formula & symmetry & case & functional & remark & ΔH$_{sol}$ at saturation [eV] & volume change of the host lattice [Å³ per solute atom] & magnetic moment of the solute atom [μB] \\
\hline
silver subfluoride (Ag2F) & P-3m1 & dilute Ir solute & r2SCAN & it replaces Ag & 2.46 & -1.2 & 0.9 \\